Simulation summary

monoclinic RbAuI₃ (C2/m), valence-band holes | r2SCAN + spin-orbit coupling (remark: The undoped crystal's own electrons and holes change the coefficient by 10 μV/K or more up to 10¹⁹ per cm³ at 600 K and up to 10²⁰ at 900 K, and the second set's often at heavier doping and lower temperature too. Those values, of which some even have their sign reversed, hang on the gap, and on giving electrons and holes the same relaxation time. r2SCAN usually makes a gap too narrow. HSE06 gives these bands a gap of 0.79 eV) | Seebeck coefficient α for a doping density of 1e+18/cm³ at 900 K -182 μV K⁻¹ | Seebeck coefficient α for a doping density of 1e+19/cm³ at 900 K 3 μV K⁻¹ | Seebeck coefficient α for a doping density of 1e+20/cm³ at 900 K 267 μV K⁻¹ | Seebeck coefficient α for a doping density of 1e+21/cm³ at 900 K 99 μV K⁻¹
tetragonal In₂Te₂S (I4₁md) | HSE06 + spin-orbit coupling | undoped Seebeck coefficient at 900 K in the density-of-states scattering model -369 μV K⁻¹
VCo4Zn3 (I4/mmm) | r2SCAN | ρλ along the worst axis 40.0 ×10⁻¹⁶ Ω m²
orthorhombic Ba₂TeSe₃ (Immm), valence-band holes | HSE06 + spin-orbit coupling | Seebeck coefficient α for a doping density of 1e+18/cm³ at 600 K -2 μV K⁻¹ | Seebeck coefficient α for a doping density of 1e+20/cm³ at 600 K -4 μV K⁻¹ | Seebeck coefficient α for a doping density of 1e+21/cm³ at 600 K -32 μV K⁻¹
tetragonal AgInS₂(103)/tetragonal AgAlSe₂(103) heterojunction, fit 4 | HSE06 (remark: not checked against measurements) | valence band discontinuity ΔEv (positive if higher in the film) -0.09 eV | conduction band discontinuity ΔEc (positive if higher in the film) -0.94 eV
TaPd2P2 (P-3m1) | PBEsol | electronic density of states near the Fermi level (within about 0.2 eV) 0.470 states/eV per atom | G_Hill 51.51 GPa | modulus of elasticity (Hill average) 141.5 GPa | elastic stiffness c11 256.3 GPa | elastic stiffness c12 142.3 GPa | elastic stiffness c13 161.8 GPa
stannite Cu₂HgSnTe₄ (101) surface, top layer a half layer of Hg, then Te | r2SCAN+rVV10 | directionally averaged tensile surface stress 0.0 N/m
monoclinic Ba₂MoO₃F₄ (Cc) | r2SCAN | E_f -3.37 eV/atom